formula; space group; system; theory; phonon frequency at 50% of cumulative κ_lat (grain size 100 nm) [1/cm]; phonon frequency at 90% of cumulative κ_lat (grain size 100 nm) [1/cm]
FeBa2SbS5; Pnma, No. 62; at 600 K; r²SCAN+rVV10; 34; 75
Ca2CdP2; Cmc21; at 600 K; r2SCAN meta-GGA; 52; 176
Ba2BiMnS5 (barium bismuth manganese sulfide); Cmc21, No. 36; at 300 K; r²SCAN+rVV10; 40; 103
Cu2InBS4; I-4; at 300 K; r2SCAN meta-GGA; 54; 79
MgTa2S4 (magnesium tantalum sulfide); Imm2, No. 44; at 600 K; r2SCAN meta-GGA; 89; 131
Ga2MnBa4S6F4; Cmce, No. 64; at 300 K; r2SCAN meta-GGA; 42; 134
Ba2Cu7As6O24; P-1, No. 2; at 300 K; r2SCAN meta-GGA; 48; 175
Mg5CdS6; C2/m; at 600 K; r2SCAN meta-GGA; 122; 259
SrHCl; P4/nmm, No. 129; at 300 K; r2SCAN meta-GGA; 90; 147
Cs3Ac3ThSe8 (cesium actinium thorium selenide); R-3m, No. 166; at 600 K; r²SCAN+rVV10; 31; 83
TiY4Si2O9F6; Cmcm, No. 63; at 300 K; r2SCAN meta-GGA; 75; 251
BaSrS2 (barium strontium sulfide); P4/nmm, No. 129; at 600 K; r²SCAN+rVV10; 61; 120
half-Heusler PtLuSb; -; at 300 K; r2SCAN meta-GGA; 69; 130
PbTi2O5 (lead titanium oxide); Pmmn, No. 59; at 300 K; r2SCAN meta-GGA; 140; 534
CaB5O7F3; Cmc21; at 300 K; r2SCAN meta-GGA; 87; 580
CuCrHfS4; Imma; at 300 K; r2SCAN meta-GGA; 55; 183
CaMg30VO32; P4/mmm; at 600 K; r²SCAN+U; 150; 338
BaAl2SnS6 (barium aluminum tin sulfide); C2/c, No. 15; at 600 K; r²SCAN+rVV10; 43; 187
NaErO2 (sodium erbium oxide); C2/c, No. 15; at 300 K; r2SCAN meta-GGA; 69; 248
AgNi2TeO6; P1; at 300 K; r²SCAN+U; 73; 153
LaGeBO5; P31; at 300 K; r2SCAN meta-GGA; 67; 472
CrNbS5 (chromium niobium sulfide); P21/m, No. 11; at 600 K; r²SCAN+rVV10; 80; 164
Na2BSO4F3; P-1, No. 2; at 300 K; r2SCAN meta-GGA; 50; 185
RbGd3F10 (rubidium gadolinium fluoride); P63mc, No. 186; at 300 K; r2SCAN meta-GGA; 41; 102